Simulation summary

| crystal | space group | case | method | remark | result |
|---|---|---|---|---|---|
| MnGe2Se4 | R-3m | - | r2SCAN+rVV10 | - | nearest neighbours (Ge–Se) 2.55 Å; nearest neighbours (Mn–Se) 2.58 Å |
| Li3Sc3ZrSe8 | R-3m | - | r2SCAN | - | rms displacement along one axis at 0 K (Li) 0.115 Å; rms displacement along one axis at 0 K (Sc) 0.049 Å; rms displacement along one axis at 0 K (Zr) 0.042 Å; rms displacement along one axis at 0 K (Se) 0.042 Å |
| Al5NiRhSr | No. 44 | - | r2SCAN | - | quadrupole coupling size (Ni) 7.12 MHz; highest NQR line (Ni) 3.83 MHz; field gradient Vzz (Rh) -0.90 ×10²¹ V/m²; field gradient's asymmetry (Rh) 0.57 |
| Al3As8Ga3In2 | No. 156 | P3m1 ordering, 40% unlike pairs | PET-MAD-S 1.6+D3(BJ) (machine-learned potential) | - | formation energy -0.45 eV per atom |
| ZnTe | F-43m | -0.8% uniaxial strain along [111] | PET-MAD-S 1.6 (machine-learned potential) | - | energy relative to the unstrained cell 0.405 meV/atom; uniaxial stress, positive in tension -0.600 GPa |
| NO3Tl | No. 160 | in the KNO3 lattice | HSE06+BSE | - | binding energy of the lowest direct exciton 2.666 eV; energy of the lowest bright exciton 2.679 eV |
| Ga4Se7Sn | No. 7 | - | optB86b-vdW | - | formation energy -0.55 eV per atom |
| CSScZr | No. 164 | - | r2SCAN | - | resistivity times mean free path along worst axis 311 ×10⁻¹⁶ Ω m² |
| CoGa5Ta2 | No. 21 | - | MACE-MPA-0 (machine-learned potential) | - | volume 15.1 Å³ per atom |
| Ti6ON2 | P-31m | - | r2SCAN | - | resistivity times mean free path along worst axis 20.7 ×10⁻¹⁶ Ω m² |
| S4Sn3Te4Ti | No. 12 | substitutional chlorine impurity at the sulfur site, 1 of 12 replaced | HISS | - | density of states within about 0.4 eV of the Fermi level 0.166 states/eV per atom |
| Au2Ga2Pb | No. 194 | - | PBEsol | without LO-TO splitting | highest zone-center phonon frequency 167 cm⁻¹ |
| Bi3S6Y | No. 11 | - | the study of doping limits (r2SCAN+rVV10, against HSE06's band edges) | - | n-type doping limit below the conduction-band bottom 0.32 eV |
| Br8Cs3Mg2Tl | No. 164 | - | r2SCAN+rVV10 shifted to the HSE06 gap | - | refractive index at 589 nm (across c) 1.75; refractive index at 589 nm (along c) 1.80 |
| Ag3SnY4 | No. 139 | - | r2SCAN | - | field gradient Vzz (Y) -0.68 ×10²¹ V/m²; field gradient's asymmetry (Y) 0.43; field gradient Vzz (Sn) -2.18 ×10²¹ V/m²; field gradient's asymmetry (Sn) 0.00 |
| LaO3Y | No. 164 | [0001] axis strained uniaxially by +1% | PBEsol | - | volume 14.7 Å³ per atom |
| CaGe2Ni2 | No. 139 | - | r2SCAN | - | resistivity rise at 300 K 0.36 % per K; resistivity at 77 K 3.2 μΩ cm; resistivity of 8nm wire along best of three axes at 300 K 26 μΩ cm; current weighted mean free path at 300 K 6.1 nm; Drude lifetime at 300 K 9.5 fs; electronic thermal conductivity by Wiedemann Franz at 300 K 41 W/(m K) |
| FeGa4NaO8(100) slab | No. 6 | - | r2SCAN+U | may be polar | surface energy 1.37 J/m² |
| Co3Ga9Tm2 | No. 63 | - | r2SCAN | - | resistivity times mean free path along worst axis 39.7 ×10⁻¹⁶ Ω m² |
| F6K2NaNi(110) slab | No. 139 | NaNiF4-terminated, with F beneath, from the bulk band edges | r2SCAN+U | - | surface electron affinity 5.75 eV |
| Al2LaPd | No. 63 | - | r2SCAN | - | elastic constant (C11) 160 GPa; elastic constant (C12) 49.4 GPa; elastic constant (C13) 74.6 GPa; elastic constant (C22) 113 GPa; elastic constant (C23) 45.9 GPa; elastic constant (C33) 128 GPa |
| Mg2ZnNiO4 | P2/m | - | r2SCAN+U | - | mean electron effective mass 0.33 electron masses |
| SSeZr | No. 156 | at a temperature of 600 K | r2SCAN+rVV10 | - | cubic forces at classical thermal displacements percent of harmonic 25; four phonon percent of heat carrying phonons scattering 13; tunnelling percent of conductivity 3 |
| Mn4Ni2O12Zn3 | No. 15 | - | r2SCAN+U | - | magnetisation 0.54 T |